Simulation summary

When Pd3Zn (I4/mmm, No. 139) is calculated with DFT-LDA, the volume of the unit cell is 110.6 Å³ and the number of atoms in the cell is 8.
We ran r2SCAN meta-GGA on LaTa2O5N (P4/mmm) and found that its volume of the unit cell (9 atoms) is 125.3 Å³.